[r2SCAN] Tl2GeO3 (P6_3/m): total magnetic moment = 0.00 μB/formula unit
[PBE] FeRhPdAl (Pmmm) (remark: not the ground state): total magnetic moment = 3.36 μB/formula unit
[r2SCANh] K2CuMoF6 (P-3m1): total magnetic moment = 0.00 μB/formula unit
[PBE] RhCo (R-3m) (remark: another spin order may be lower): total magnetic moment = 2.30 μB/formula unit
[PBE] VSeTe (R3m): total magnetic moment = 0.74 μB/formula unit
[PBEsol] VPtSe2Te2 (P-6m2) (remark: another spin order may be lower): total magnetic moment = 0.63 μB/formula unit
[r2SCAN] Cs3PdPb4 (Pmmn): total magnetic moment = 0.00 μB/formula unit
[r2SCAN] VGe2 (I4/mmm): total magnetic moment = 0.00 μB/formula unit
[r2SCAN] TbRh2P2 (P4/nmm) (remark: 4f moments left out): total magnetic moment = 0.00 μB/formula unit
[r2SCAN+rVV10] Sn2Sb2Te5 (P-3m1): total magnetic moment = 0.00 μB/formula unit
[r2SCAN] eta-carbide-type Ti3Cu3O: total magnetic moment = 1.41 μB/formula unit
[r2SCANh] Ag47S24I (P2/m): total magnetic moment = 0.00 μB/formula unit
[r2SCAN] RbAgF2 (I4/mcm): total magnetic moment = 0.00 μB/formula unit
[optB88-vdW] HfMoS2Te2 (P-3m1) (remark: doubtful: it relaxed to a cell whose proportions differ from the given one's by over 8%): total magnetic moment = 0.00 μB/formula unit
[r2SCAN] CaRu2O6 (P-31m): total magnetic moment = 0.00 μB/formula unit
[r2SCAN] Na2TaNbO6 (R3): total magnetic moment = 0.00 μB/formula unit
[r2SCAN+U+rVV10] Cu5O4(O2) (P-1): total magnetic moment = 0.00 μB/formula unit
[PBE] LiMoF4 (P2/c): total magnetic moment = 0.00 μB/formula unit
[PBE] CuPtMn2 (F-43m) (remark: not the ground state): total magnetic moment = 7.07 μB/formula unit
[r2SCAN] CrN (P21/m): total magnetic moment = 0.00 μB/formula unit
[r2SCAN] HfTi5Cr6Ge6 (Amm2): total magnetic moment = 10.78 μB/formula unit
[r2SCAN] SrPd2As2 (P4/mmm): total magnetic moment = 0.00 μB/formula unit
[PBEsol] YNiAl2 (Cmcm): total magnetic moment = 0.00 μB/formula unit
[r2SCAN] Al3Si5P2 (I-4m2): total magnetic moment = 0.00 μB/formula unit
[r2SCAN+U] BiFe2AsO6 (Cmc2_1): total magnetic moment = 0.00 μB/formula unit
[r2SCAN] La5In2Ge (Pbam): total magnetic moment = 0.00 μB/formula unit
[r2SCAN+rVV10] KNaSe2 (P6_3/mmc): total magnetic moment = 0.00 μB/formula unit
[r2SCAN+rVV10] C2H6ON2 (P21/c): total magnetic moment = 0.00 μB/formula unit
[r2SCAN] perovskite-type CdVO3 (remark: the magnetic order is undecided): total magnetic moment = 1.0 μB/formula unit
[r2SCAN] Mg2NiPd9 (P4/mmm): total magnetic moment = 2.21 μB/formula unit
[HSE06+D3] TlVO3 (Pbcm): total magnetic moment = 0.00 μB/formula unit
[LDA] Sc2Ru6C (Fm-3m): total magnetic moment = 0.00 μB/formula unit